Simulation summary

Q: What does r2SCAN meta-GGA give for FeSnPb (Ima2)?
A: The electronic density of states near the Fermi level (within about 0.4 eV) is 0.579 states/eV per atom, the degree of spin polarisation around E_F is -36.00 % and the largest atomic spin magnetic moment is 2.894 Bohr magnetons.

Task: estimate the r2SCAN meta-GGA result for CaB4S7 (Pmn21).
Answer: Pugh's ratio B/G 1.23, longitudinal elastic wave velocity (v_l) 6.78 km/s, v_t 4.23 km/s, average sound velocity 4.66 km/s, Θ_D 553 K and theoretical minimum κ_L 1.3 W m⁻¹ K⁻¹

Task: estimate the SevenNet-0 (machine-learned potential) result for CsRb2AsF6 (R3).
Answer: Hill shear modulus 8.41 GPa, polycrystalline Young's modulus (Hill) 22.72 GPa, c11 39.91 GPa, c12 25.26 GPa, c13 18.84 GPa and c33 28.81 GPa

Task: estimate the PET-OMat-S (machine-learned potential) result for LiFeF6 (R-3).
Answer: lowest q = 0 optical phonon frequency ν_opt (minus sign if imaginary) 92.15 cm-1

Task: estimate the r2SCAN meta-GGA result for Fe5Pt (Cmmm).
Answer: formation energy per atom -0.16 eV/atom

Task: estimate the HSE06 hybrid DFT result for SmZn2Al2 (I4/mmm) (remark: not the ground state).
Answer: electronic density of states near the Fermi level (within about 0.2 eV) 0.417 states/eV per atom, degree of spin polarisation around E_F 28.97 % and largest atomic spin magnetic moment 5.792 Bohr magnetons

Q: What does r2SCAN shifted to the HSE06 gap give for Cs3NaRe6(CN)6S8 (Pmna)?
A: The threshold energy for direct absorption of 1 per micrometer is 3.47 eV, the calculated onset energy in excess of the band gap E_g is 0.52 eV, the threshold energy for direct absorption of 10 per micrometer is 3.72 eV, the linear absorption coefficient (direct transitions, 589 nm) is 0.00 per μm and the ideal solar cell efficiency for a 0.5 μm thick absorber with direct absorption only is 1.9 %.

Q: What does DFT-LDA give for CoTa2O6 (P42/mnm)?
A: The Co spin moment is 2.40 Bohr magnetons.

Task: estimate the PBEsol+DMFT result for Ti2TaSi3 (P2/m).
Answer: largest persistent d-electron local moment in the paramagnet 0.123 Bohr magnetons, largest instantaneous d-shell magnetic moment 1.607 Bohr magnetons and quasiparticle mass enhancement 1/Z 1.102

Task: estimate the r2SCAN+rVV10 result for Ba2As2S5 (Pca21).
Answer: average net Bader charge per Ba atom 1.51 e, average net Bader charge per As atom 0.81 e and average net Bader charge per S atom -0.93 e

Q: What does HSE06+BSE give for BaC4O4 (I41/amd)?
A: The exciton binding energy (lowest direct state) is 2.915 eV, the lowest dipole-allowed exciton energy is 4.357 eV and the refractive index at 589 nm including excitonic effects is 1.727.

Task: estimate the r2SCAN meta-GGA result for NbRhP (P-62m).
Answer: ε_2^inter(3 eV) 18 and ε_2^inter(5 eV) 10